First-principles data

- Er2 O36 Ru12 Sr3 (R$\bar{3}$m): DFT-r2SCAN (remark: 4f moments left out) max. atomic moment 1.34 μ_B, magnetic polarization J 0.00 T, energy by which FM order is favored over the best competing order -193 meV per magnetic atom
- Li3 O4 Rh1 (C2/m): DFT-r2SCAN mean Bader atomic volume of lithium 2.9 Å3, mean Bader atomic volume of rhodium 10.1 Å3, mean Bader atomic volume of oxygen 12.9 Å3
- C$_{14}$H$_{10}$Br$_{2}$Cu$_{2}$N$_{4}$ (C2/c): r²SCAN+rVV10 ratio of bulk modulus to shear modulus 1.88, P-wave velocity V$_{P}$ 3.08 km s⁻¹, transverse sound velocity 1.72 km s⁻¹, average sound velocity 1.91 km s⁻¹, Debye temperature 250 K, lower limit of lattice thermal conductivity 0.70 W/(m·K)
- Bi1 In1 Te2 (R3m): DFT-HSE06 computed lowest direct bandgap 0.649 eV, directionally averaged hole effective mass (harmonic mean) 0.249 m₀
- Hf5Mn4Ni (P4/mmm): DFT-r2SCAN plasma frequency ω$_{p}$ 3.09 eV, rms band velocity at the Fermi level 3.12 ×10⁵ m/s, ρ$_{0λ}$ product 17.2 ×10⁻¹⁶ Ω m², ω$_{p}$,min 1.00 eV, Drude plasma energy (maximum over directions) 3.72 eV, ρλ product along the best axis 11.9 ×10⁻¹⁶ Ω m²
- Ag4 Ba2 Bi4 Ca1 Sr1 (C2/m): PBEsol+D3 (remark: doubtful: it includes the strain energy of another functional's geometry) formation energy per atom -0.6 eV/atom
- Au1 Ba1 Ge2 Si1 Sr1 (Fmmm), (0 0 1) face, terminated by a half layer of Ba over 2 Ge: DFT-r2SCAN isotropic surface stress f (tensile positive) 0.8 N/m
- Ba4 In2 Se5 Te2 (P4/mbm), nickel-for-indium substitution (NiIn): r²SCAN+rVV10 with HSE06 band edges E$_{ZPL}$ (electron capture, initial charge 0) 1.83 eV, relaxation energy for electron capture in charge state 0 0.40 eV, mean phonon energy of the q → q − 1 electron-capture transition with q = 0 19 meV, HR factor S, lower limit (e⁻ capture, charge state 0) 21.7, classical activation energy for non-radiative electron capture by a centre of charge 0 1.26 eV, peak photon energy emitted if electron capture by the 0 charge state is radiative 1.42 eV
- Ca2 I6 Sn1 (P$\bar{3}$1m): DFT-HSE06 computed smallest direct band-gap energy E$_{g}$,dir 3.46 eV, computed E$_{g}$ (with SOC) 3.25 eV, computed lowest direct bandgap including spin-orbit interaction 3.25 eV
- NbAu3 (R-3m): HSEsol (remark: doubtful: it relaxed to a cell whose proportions differ from the given one's by over 8%) average DOS within approximately ±0.4 eV of the Fermi level 0.986 states/eV per atom
- Mn4 Nb5 P4 (I4/m), (1 1 0) face, terminated by a half layer of P over Nb: DFT-r2SCAN electron work function 4.6 eV
- face-centered cubic Au(111) on top of orthorhombic Cu$_{3}$Ge(100): r²SCAN+rVV10 work of separation (WoS) 2.47 J m⁻², shortest interfacial contact distance 2.49 Å, ΔΦ (Au relative to Cu$_{3}$Ge) 0.201 eV
- tetragonal AgTcO$_{4}$(112) on top of monoclinic Ta$_{2}$O$_{5}$(111): r²SCAN+rVV10 work of separation (WoS) 0.95 J m⁻², shortest interfacial contact distance 2.22 Å, interface dipole Δ -0.43 eV
- Rb2Sb2OF10 (P21/c): DFT-r2SCAN elastic tensor component C$_{46}$ -1.9 GPa
- Ti5Mn3 (P4/mmm), (101) surface, ending in Mn over Mn and Ti and, on the other side, ending in Mn over Ti: DFT-r2SCAN mean specific surface energy 1.80 J m⁻², mean direction-averaged surface stress (tensile positive) 1.8 N/m
- AlNbO4 (Pbcn), electrons: HSE06 with spin–orbit coupling largest ratio of power factor to scattering time at room temperature 13 ×10¹⁰ W/(m K² s), largest ratio of power factor to scattering time at 600 K 26 ×10¹⁰ W/(m K² s), largest ratio of power factor to scattering time at 900 K 35 ×10¹⁰ W/(m K² s)